Calculated properties

According to AM05, rock-salt ZrN (Fm-3m) has a volume of the unit cell (8 atoms) of 94.33 Å³. According to r2SCAN-L, orthorhombic N₂SiZn has a volume of the unit cell (16 atoms) of 165.1 Å³. According to optB86b-vdW, Cd4As2I3 (Pa-3) has a volume of the unit cell of 2232 Å³ and a number of formula units Z of 8. According to r²SCAN, Ca₂Ga₃InPt₄ (P4̄m2) has a volume of the unit cell of 193.1 Å³ and a number of formula units Z of 1. According to r²SCAN, N₅Sc₄Y (R3̄m) has a volume of the unit cell (hexagonal axes, 30 atoms) of 360.5 Å³. At the PBEsol level, AlGa₃O₈Zn₂ (R3̄m) shows a volume of the unit cell (hexagonal axes) of 425.6 Å³ and a number of formula units Z of 3. According to PBE+D3, rock-salt MgS has a volume of the unit cell of 137.0 Å³, a number of atoms in the cell of 8 and a volume per atom of 17.13 Å³. According to r2SCANh, Ge₃V₅ (I4/mcm) has a volume of the unit cell (Z = 4) of 451.5 Å³. At the PBEsol level, FeO₁₂Y₆ (R3̄) shows a volume of the unit cell (hexagonal axes, Z = 3) of 732.0 Å³. At the PBEsol level, As₂GaIn₄P₃ (R3m) shows a volume of the unit cell (hexagonal axes) of 762.4 Å³, a number of formula units Z of 3 and a volume per atom of 25.41 Å³. According to r²SCAN, K₃LuO₇Si₂ (P6₃/mmc) has a volume of the unit cell of 396.5 Å³, a number of atoms in the cell of 26 and a volume per atom of 15.25 Å³. At the PBEsol level, CsBiS2 (R3m) shows a volume of the unit cell (hexagonal axes) of 355.7 Å³ and a number of formula units Z of 3. At the r²SCAN level, AgCuIn₂S₃Te (Cm) shows a volume of the unit cell (Z = 2) of 397.1 Å³ and a volume per atom of 24.82 Å³. According to r²SCAN, Nb2Mn3Au (P63/mmc) has a volume of the unit cell (Z = 2) of 168.2 Å³. At the r²SCAN level, AlHSc₃ (Pm3̄m) shows a volume of the unit cell (Z = 1) of 87.30 Å³ and a volume per atom of 17.46 Å³. According to PBEsol, CoGa₂Se₄ (I4̄2m) has a volume of the unit cell of 319.1 Å³ and a number of atoms in the cell of 14.